First-principles data

Cd3 Hg2 Mg1 S6 (P3m1, No. 156) by PET-OMAD-S (machine-learned potential) → volume of the conventional unit cell (Z = 1) 294.9 Å³
O2 Zr1 (P4₂/nmc, No. 137) by DFT (LDA) → volume of the conventional unit cell 65.24 Å³, number of formula units Z 2
Cl9 In7 (Pa-3, No. 205) by r2SCAN+rVV10 → volume of the conventional unit cell 1749 Å³, number of formula units Z 4
Na2PdAs2 (Cmcm) by DFT-r2SCAN → volume of the conventional unit cell (20 atoms) 455.8 Å³, volume per atom 22.79 Å³
In1 N2 Sc1 (I-42d, No. 122) by DFT-PBE → volume of the conventional unit cell (16 atoms) 245.5 Å³, volume per atom 15.34 Å³
Li4NBr (R-3m) by PET-MAD-S 1.6 (machine-learned potential) → volume of the conventional unit cell (hexagonal axes, Z = 3) 247.4 Å³
Ag3Co (I4/mmm) by DFT-HSE06 (remark: not the ground state) → volume of the conventional unit cell 133.4 Å³, number of atoms in the cell 8
V3Rh4Ge (P21) by DFT-r2SCAN → volume of the conventional unit cell (16 atoms) 218.7 Å³, volume per atom 13.67 Å³
InGa2Al2P5 (R3m) by GFN1-xTB (tight binding) → volume of the conventional unit cell (hexagonal axes, 30 atoms) 679.2 Å³
Ge1 Ru4 Si3 (R3, No. 146) by DFT-r2SCAN → volume of the conventional unit cell (hexagonal axes) 320.2 Å³, number of formula units Z 3
C₁₂H₁₈Cd₂Cl₄N₆S₂ (P-1, No. 2) by DFT (LDA) → volume of the conventional unit cell 485.2 Å³, number of formula units Z 1
La1 P2 Pt2 (P4/nmm, No. 129) by DFT-r2SCAN → volume of the conventional unit cell 180.4 Å³, number of formula units Z 2
NaOsF6 (R-3m) by DFT (LDA) → volume of the conventional unit cell (hexagonal axes) 293.3 Å³, number of formula units Z 3
CdIn2Se4 (I-4m2) by DFT-PBE → volume of the conventional unit cell (14 atoms) 365.5 Å³
Fe2 N3 S1 (Pm, No. 6) by MACE-MPA-0 (machine-learned potential) (remark: doubtful: it relaxed to a cell whose proportions differ from the given one's by over 8%) → volume of the conventional unit cell 56.32 Å³, number of formula units Z 1
Ag1 Al1 In1 Zr1 (Pmmm, No. 47) by DFT-HSE06 → volume of the conventional unit cell 77.18 Å³, number of atoms in the cell 4